Calculated properties

Calculations on tetragonal Hg2SnSiP4 (I-4, No. 82) with HSE06, on the structure from r²SCANh, of the electrons alone, at long wavelengths yield a refractive index in HSE06 of 3.402 and a birefringence in HSE06 of 0.038.